{"compound": "Hg1 Se4 Te1 Zn4", "space_group": "Imm2, orthorhombic", "method": "Stillinger-Weber (force field)", "unit cell volume [Å³]": 499.2, "number of formula units Z": 2, "volume per atom [Å³]": 24.96}
{"compound": "rutile GeO2", "method": "r2SCAN+D3(BJ)", "unit cell volume (Z = 2) [Å³]": 55.70}
{"compound": "Al6 As2 P1 Sb3", "space_group": "Cm, monoclinic", "method": "PET-MAD-S 1.6+D3(BJ) (machine-learned potential)", "unit cell volume [Å³]": 607.3, "number of atoms in the cell": 24, "volume per atom [Å³]": 25.30}
{"compound": "RbNbS5", "space_group": "P21/c", "method": "r2SCANh", "unit cell volume [Å³]": 1412, "number of atoms in the cell": 56, "volume per atom [Å³]": 25.21}
{"compound": "Cu1 N1 Sr2 Zn1", "space_group": "P4/mmm, tetragonal", "method": "rev-vdW-DF2", "unit cell volume (Z = 1) [Å³]": 108.2}
{"compound": "Sb5Se8", "space_group": "F-43m", "method": "r2SCAN+rVV10", "unit cell volume (52 atoms) [Å³]": 1615}
{"compound": "Cl1 F2 Na1", "space_group": "P63/mmc, hexagonal", "method": "PBEsol", "unit cell volume [Å³]": 137.0, "number of atoms in the cell": 8}
{"compound": "Ba3 Co2 Ge4 O14", "space_group": "C2, monoclinic", "method": "PBE+U", "unit cell volume [Å³]": 677.1, "number of formula units Z": 2, "volume per atom [Å³]": 14.72}
{"compound": "F1 Tl1", "space_group": "Fm-3m, cubic", "method": "rev-vdW-DF2", "unit cell volume [Å³]": 175.8, "number of formula units Z": 4}
{"compound": "TiO2(B)", "method": "MACE-MPA-0+D3(BJ) (machine-learned potential)", "unit cell volume (Z = 8) [Å³]": 290.3}
{"compound": "Au1 Cu1 Se2", "space_group": "C2/m, monoclinic", "method": "r2SCAN+rVV10", "unit cell volume (8 atoms) [Å³]": 157.2}
{"compound": "Cl3 Cs2 Hf1 I3", "space_group": "Fmm2, orthorhombic", "method": "r2SCAN", "remark": "doubtful: two programs disagree under PBEsol", "unit cell volume (36 atoms) [Å³]": 1439}
{"compound": "YCuFeO4", "space_group": "P2/m", "method": "r2SCAN+U", "unit cell volume [Å³]": 172.8, "number of formula units Z": 2, "volume per atom [Å³]": 12.34}
{"compound": "Mg1 O2 Sn1", "space_group": "P4mm, tetragonal", "method": "PBE+D3(BJ)", "unit cell volume (4 atoms) [Å³]": 68.40}
{"compound": "Heusler Co2HfSn", "method": "r2SCAN", "unit cell volume [Å³]": 240.2, "number of atoms in the cell": 16}
{"compound": "Al2 Cu1 Ti1", "space_group": "P4/mmm, tetragonal", "method": "r2SCAN", "unit cell volume [Å³]": 57.77, "number of formula units Z": 1}